Calculated properties

At the PBEsol level, ZrNbN2 in P-6m2 shows a unit cell volume of 44.21 Å³ and a number of formula units Z of 1.